Calculated properties

Ti3GeO8 (C222) by r2SCANh, of the electrons alone, at long wavelengths -> birefringence 0.014, refractive index 2.245